Task: estimate the r²SCAN result for orthorhombic SrZnHf<sub>2</sub>N<sub>4</sub> (#63).
Answer: 3d-projected electron count per Zn site in the occupied bands 9.9, centre of gravity of the occupied Zn 3d states with respect to the top of the valence band -6.61 eV, 5d-projected electron count per Hf site in the occupied bands 2.1, centre of gravity of the occupied Hf 5d states with respect to the top of the valence band -3.36 eV, 2p-projected electron count per N site in the occupied bands 4.4 and centre of gravity of the occupied N 2p states with respect to the top of the valence band -2.67 eV

Task: estimate the r2SCAN+U result for olivine LiNiPO<sub>4</sub>.
Answer: magnitude of e²qQ/h at the Ni site 4.16 MHz, highest zero-field quadrupole resonance frequency of the Ni nuclei 2.09 MHz, P-site V<sub>zz</sub> -1.54 ×10²¹ V/m² and asymmetry parameter of the electric field gradient at P 0.57

Task: estimate the r²SCAN result for the (100) surface of Nb3Au (Pm-3n) (ending in Nb over Nb2Au).
Answer: electron work function 3.7 eV

Task: estimate the r2SCAN+rVV10 result for a neutral Se vacancy defect (Vac<sub>Se</sub>) in orthorhombic BaYCuSe<sub>3</sub> (#63).
Answer: net magnetic moment of the vacancy supercell relative to the pristine supercell 0.00 Bohr magnetons

Task: estimate the r2SCAN+U+rVV10 result for cubic C<sub>3</sub>H<sub>3</sub>LiMnO<sub>6</sub> (#198).
Answer: electron effective mass for density of states calculations 20 mₑ, CB effective density of states at 300 K 2.2e+21 cm⁻³, energy separation to the next conduction band of the same spin 0.00 eV, hole effective mass m<sub>h</sub>* 32 mₑ, valence-band density-of-states effective mass 17 mₑ and N<sub>V</sub> (300 K) 1.7e+21 cm⁻³

Task: estimate the PBEsol result for hexagonal CaAg<sub>3</sub>Zn<sub>2</sub> (#191).
Answer: lowest zone-center optical phonon frequency (negative if imaginary) 49.77 1/cm

Task: estimate the r2SCAN+rVV10 result for orthorhombic CsYbGeS<sub>3</sub> (#63).
Answer: theoretical electronic band gap 0.0 eV

Q: What does r2SCAN with HSE06 band edges give for interstitial Ac in AcSF (P4/nmm) (remark: further charges may be stable)?
A: The (3+/2+) defect level above the top of the valence band is 2.59 eV and the (3+/2+) defect level below the bottom of the conduction band is 0.33 eV.

Q: What does r²SCAN give for tetragonal Sr<sub>4</sub>MgO<sub>5</sub> (#139)?
A: The direction-averaged hole mass m<sub>h</sub> (harmonic mean) is 1.084 mₑ.

Q: What does r2SCAN+rVV10 give for cubic Fr<sub>2</sub>RbInI<sub>6</sub> (#225)?
A: The theoretical minimum direct band gap is 1.92 eV, the theoretical band-gap energy (incl. SOC) is 1.73 eV and the theoretical minimum direct band gap with spin-orbit coupling is 1.73 eV.

Q: What does r²SCAN give for Te in place of Ge at the interface of NiGe(010) on Ge(001) (0.78×10¹⁴ per cm²) (remark: an idealized interface; this method failed its lab check)?
A: The interface segregation energy E<sub>seg</sub> with respect to bulk Ge is -1.43 eV and the interfacial segregation energy relative to bulk NiGe is -0.56 eV.

Q: What does r2SCAN+U give for trigonal Ga<sub>4</sub>V<sub>2</sub>O<sub>9</sub> (#165)?
A: The mean coefficient of linear thermal expansion at 1000 K is 8.6 ppm/K and the mean coefficient of linear thermal expansion at 1300 K is 8.8 ppm/K.

Task: estimate the r²SCAN result for orthorhombic Ca<sub>4</sub>Cu<sub>3</sub>Au (#25).
Answer: enthalpy of formation -0.3 eV per atom

Q: What does r²SCAN give for Ta3Nb3Pd2 (C2/m)?
A: The V/N is 17 A^3/atom.

Task: estimate the HSE06 result for BaB2HfO6 (R-3) (+2% uniaxial strain along [11-20], other dimensions held).
Answer: mean nearest-neighbor separation 1.586 Å, shortest bond length from B to its first coordination sphere 1.370 Å and distance from B to its farthest first-shell neighbor 1.375 Å

Q: What does r²SCAN give for tetragonal Pd<sub>6</sub>GaBi (#123)?
A: The magnitude of e²qQ/h at the Bi site is 63.0 MHz and the highest zero-field quadrupole resonance frequency of the Bi nuclei is 10.5 MHz.